Simulation summary

| compound | space group | theory | result |
|---|---|---|---|
| Pd3Sr2O4Cl2 | #139 | r²SCAN | net magnetic moment μ 0.03 μ_B/atom |
| NbW2C3 | #187 | PBE | DOS within ~0.2 eV of EF 0.366 states/eV per atom |